DFT results

Calculations on interstitial molybdenum diffusion in hexagonal SiC (carborundum) (P6_3mc, No. 186) (4H, charge state +1, unpaired electrons: 1) with DFT-HSE06 yield a migration energy for two-dimensional diffusion in the (0 0 1) plane of 3.55 eV.